Computed values

Crystal  Space group  Theory  Remark  Result
Bi23AuAl8O48  Pm, No. 6  r2SCANh  -  net magnetic moment 0.00 μB per formula unit
HfTiV2O8  Cmmm, No. 65  r2SCAN+rVV10  another spin order may be lower  total magnetic moment 2.00 μB per formula unit